Calculated properties

C13H10O4S2 in P21/m | r²SCAN+rVV10 | volume of the conventional unit cell 593.9 Å³ | number of atoms in the cell 58
AgAl3Ge2Y3 in P-62m | r2SCAN | volume of the conventional unit cell (Z = 1) 183.3 Å³
epsilon-Ti2N in P42/mnm | r²SCAN-L | volume of the conventional unit cell (Z = 2) 73.99 Å³
AuLuO5Zn3 in R3m | r2SCAN | volume of the conventional unit cell (hexagonal axes) 396.3 Å³ | number of formula units Z 3
TlY3Zn2 in P-3m1 | PBEsol | volume of the conventional unit cell 140.4 Å³ | number of formula units Z 1
WTaGe2Si2 in P4mm | PBEsol | volume of the conventional unit cell 87.60 Å³ | number of atoms in the cell 6 | volume per atom 14.60 Å³
In2PSb in P3m1 | PET-OMat-S (machine-learned potential) | volume of the conventional unit cell 125.6 Å³ | number of formula units Z 1 | volume per atom 31.39 Å³
laitakarite (Bi4Se3) | rev-vdW-DF2 | volume of the conventional unit cell (hexagonal axes) 644.4 Å³ | number of atoms in the cell 21
Zn2SiO4 in Pbam | SevenNet-l3i5 (machine-learned potential) | volume of the conventional unit cell (Z = 2) 133.3 Å³
BiGaNi2 in Pmn21 | MACE-MPA-0 (machine-learned potential) | volume of the conventional unit cell 130.0 Å³ | number of atoms in the cell 8 | volume per atom 16.25 Å³
FO5RbTiW in Ima2 | r2SCAN | volume of the conventional unit cell (36 atoms) 541.8 Å³
O5SiW in I4mm | vdW-DF2 | volume of the conventional unit cell 217.1 Å³ | number of atoms in the cell 14
InO4Ta in Cmmm | PET-OMAD-S+D3(BJ) (machine-learned potential) | volume of the conventional unit cell (12 atoms) 146.2 Å³
FeGaMn2N in P4/mmm | PBEsol (remark: doubtful: it relaxed to a cell whose proportions differ from the given one's by over 8%) | volume of the conventional unit cell 51.34 Å³ | number of formula units Z 1
CuInSTe in Cc | r²SCAN+rVV10 | volume of the conventional unit cell 400.2 Å³ | number of atoms in the cell 16 | volume per atom 25.01 Å³
BiBr3Xe in I4132 | r2SCAN | volume of the conventional unit cell (40 atoms) 1694 Å³
Al5InN6 in Cm | PBE | volume of the conventional unit cell 274.5 Å³ | number of atoms in the cell 24
Cl2Er2O5Ra3 in I4/mmm | r2SCAN | volume of the conventional unit cell 499.2 Å³ | number of atoms in the cell 24
Ca10CuAg in I4/mmm | LDA | volume of the conventional unit cell 798.2 Å³ | number of atoms in the cell 24 | volume per atom 33.26 Å³
WC-type NNb | CHGNet 0.3.0 (machine-learned potential) | volume of the conventional unit cell (Z = 1) 22.23 Å³ | volume per atom 11.12 Å³
Hg2Zn3Te5 in I-4m2 | PBEsol | volume of the conventional unit cell 611.2 Å³ | number of formula units Z 2
B2NSb in P3m1 | rev-vdW-DF2 | volume of the conventional unit cell 166.7 Å³ | number of atoms in the cell 12
CaCo2GeSi in I4mm | HSE06 | volume of the conventional unit cell (10 atoms) 152.4 Å³
Hf2N3Ru in I4/mmm | PET-OMat-S (machine-learned potential) | volume of the conventional unit cell (12 atoms) 134.9 Å³ | volume per atom 11.24 Å³
YNbO4 in I41/amd | PBE | volume of the conventional unit cell (Z = 4) 356.4 Å³ | volume per atom 14.85 Å³
BaRh3Ni2 in P6/mmm | PBEsol | volume of the conventional unit cell 97.97 Å³ | number of atoms in the cell 6
brookite O2Ti | GFN1-xTB (tight binding) | volume of the conventional unit cell (Z = 8) 230.4 Å³ | volume per atom 9.602 Å³
Mo2V in C2/m | r2SCAN | volume of the conventional unit cell (12 atoms) 177.4 Å³
Cl2CrF in Immm | r²SCAN+U+rVV10 | volume of the conventional unit cell 150.5 Å³ | number of formula units Z 2
O4SnTi in I41md | r2SCAN | volume of the conventional unit cell 270.5 Å³ | number of formula units Z 4 | volume per atom 11.27 Å³
Y2ZrGeSe6 in P-1 | HSE06+D3 | volume of the conventional unit cell (40 atoms) 933.6 Å³
MgBeTe2 in Pna21 | r2SCAN | volume of the conventional unit cell (16 atoms) 444.8 Å³